Simulation summary

* Zn3Al2Te6 (R3, No. 146): r²SCAN+rVV10 and r²SCAN hole Frohlich coupling 0.830, hole polaron binding 22 meV, hole polaron mass 0.89 m_e, mean longitudinal polar phonon 26 meV